Simulation summary

compound; symmetry; theory; remark; result
LuMgPd₂; P6₃/mmc, #194; r2SCAN; -; total spin moment per formula unit 0.00 μB
SnS₈; I4̄, #82; PBE; -; net magnetic moment 0.00 μB/formula unit
Fe₂PtNi; Cmmm, #65; PBEsol; another spin order may be lower; net magnetisation 6.36 μB per formula unit
Sr₂Ta₂O₇ (strontium pyrotantalate); Cmcm, #63; r2SCANh; -; total magnetic moment 0.00 μB per formula unit
NaNiO2; P21/c; r2SCAN+U; the magnetic order is undecided; magnetic moment per formula unit 0.00 μB
AgBrCl₈; Pccm, #49; PBE; -; magnetic moment 0.00 μB/formula unit
CsIF; R-3m; r2SCAN+rVV10; -; total spin moment 0.00 μB/formula unit
RbBeP; P6₃/mmc, #194; LAK; -; net moment per formula unit 0.00 μB
PbRuO₄; Cmmm, #65; r2SCAN; -; magnetic moment 0.00 μB/formula unit
Mo2SiSe2S4; P-3m1; r2SCAN+rVV10; -; net moment per formula unit 0.00 μB
CaEuFe4Si4; Cmmm; PBEsol+U+SOC; another spin order may be lower; total spin moment per formula unit 8.89 μB
Na3NiO3; Cmc21; r2SCAN; -; magnetic moment 0.00 μB per formula unit
BaSnS₂; P2₁/c, #14; PBE; -; net magnetic moment 0.00 μB per formula unit
RaSbO₂Br; Cmcm, #63; r2SCAN+rVV10; -; magnetic moment 0.00 μB per formula unit
Fr3TeF8; I-42m; r2SCAN; -; magnetic moment 0.00 μB/formula unit
As₂S; Pmmn, #59; r2SCAN+rVV10; -; magnetic moment 0.00 μB per formula unit
WAs₂O₇; P1, #1; r2SCAN; -; total magnetic moment per formula unit 0.00 μB
CaAuAs; P6₃/mmc, #194; r2SCAN+rVV10; -; net moment 0.00 μB/formula unit
InGaS₂; I4/mcm, #140; rev-vdW-DF2; -; net moment 0.00 μB/formula unit
L21 Zr₂TiAl; -; r2SCAN; -; net magnetic moment 2.50 μB per formula unit
delafossite silver aluminum oxide; R3̄m, #166; HSE06; -; net magnetic moment 0.00 μB/formula unit
VP₂O₇; C2/c, #15; PBE; -; total magnetization per formula unit 0.00 μB
MgGe2TiTe5; P3m1; LAK; -; total magnetic moment 0.28 μB/formula unit
C₁₀H₁₇; P1̄, #2; HSE06+D3; -; total spin moment 0.00 μB/formula unit